Formula	Space group	Method	Plasma frequency [eV]	Rms Fermi velocity [×10⁵ m/s]	Resistivity times mean free path [×10⁻¹⁶ Ω m²]	Lowest plasma frequency [eV]	Highest plasma frequency [eV]	Resistivity times mean free path along best axis [×10⁻¹⁶ Ω m²]
MgCr2Pd9	P4/mmm	DFT-r2SCAN	3.41	2.44	12.3	2.66	3.73	10.8